First-principles data

Compound	Symmetry	Theory	Remark	Highest phonon wavenumber at q = 0 (without LO–TO splitting) [cm⁻¹]
NaCaTlSi	F-43m	rev-vdW-DF2	without LO-TO splitting	182